Simulation summary

V3P2 in P4/m by r2SCAN → resistivity times mean free path along worst axis 36.9 ×10⁻¹⁶ Ω m², spin polarisation of current 16 %
vertical GaTe/HfS3 heterostructure of monolayers by r²SCAN+rVV10 with HSE06 band edges (remark: this method failed a lab check: barrier for holes) → hole barrier from the lower sheet into the upper -0.882 eV
FePd5Zn2 in Pbam by r2SCAN → states at the Fermi level per eV per atom of its element (Fe 3d) 0.96, states at the Fermi level per eV per atom of its element (Pd 4d) 0.20, states at the Fermi level per eV per atom of its element (Zn 3d) 0.007
ordered Sc2Ge0.5Si0.5C in P-6m2 by r2SCAN → field gradient Vzz (C) 0.47 ×10²¹ V/m², field gradient's asymmetry (C) 0.00